DFT results

## Co2Al9 (001) with a Ti2O3 (0001) overlayer
r2SCAN+rVV10 results
ideal work of separation: 2.03 J m⁻²
d_min (film–substrate): 1.92 angstrom
work function of Ti2O3 minus that of Co2Al9: -0.904 eV

## Ba2ZrO4 (001) with a CaPdF6 (11-20) overlayer
r2SCAN+rVV10 results
ideal work of separation: 0.783 J m⁻²
d_min (film–substrate): 2.49 angstrom
interface dipole: 3.01 eV

## CuS2 (100) with a HfGe2 (010) overlayer
r2SCAN+rVV10 results
ideal work of separation: 2.25 J m⁻²
d_min (film–substrate): 2.41 angstrom
work function of HfGe2 minus that of CuS2: -0.83 eV

## BaO2 (110) with a BiF3 (100) overlayer
r2SCAN+rVV10 results
ideal work of separation: 0.72 J m⁻²
d_min (film–substrate): 2.25 angstrom
interface dipole: 2.16 eV